Computed values

Within r²SCAN+rVV10, Ca2Zr2BiSb (P4mm) is found to have a G of 37.4 GPa, a modulus of elasticity of 93.8 GPa, a Poisson's ratio ν of 0.25, a calculated density of 6.08 g/cm^3, a bulk modulus B of 63.3 GPa and a universal anisotropy index A^U of 0.45.